compound & space group & functional & stiffness matrix element C44 [GPa] & Poisson's ratio (Voigt–Reuss–Hill average) & longitudinal wave velocity of the polycrystalline aggregate [km s⁻¹] & shear sound speed (polycrystalline) [km s⁻¹] & Debye temperature derived from elastic moduli [K] \\
\hline
TiTaNb$_{2}$C$_{4}$ & I$\bar{4}$m2, tetragonal & PET-OMAD-S (machine-learned potential) & 118.9 & 0.262 & 7.326 & 4.158 & 624.0 \\
NbMoGe$_{4}$ & P4/mmm, tetragonal & PET-OMat-S (machine-learned potential) & 121.4 & 0.196 & 5.807 & 3.570 & 465.5 \\